Formula & Symmetry & Functional & Result \\
\hline
InTlAlAs3 & Cm & PET-OMat-S (machine-learned potential) & volume of the conventional unit cell (Z = 2) 337.2 Å³ \\
hexagonal K$_3$Sb & - & PET-OMAD-S (machine-learned potential) & volume of the conventional unit cell 333.3 Å³; number of atoms in the cell 8 \\
MgZnGeS4 & Imma & MACE-MPA-0 (machine-learned potential) & volume of the conventional unit cell 559.6 Å³; number of atoms in the cell 28; volume per atom 19.99 Å³ \\
orthorhombic Sr$_3$GeO$_4$ & Amm2, no. 38 & N12-SX & volume of the conventional unit cell (Z = 2) 263.6 Å³ \\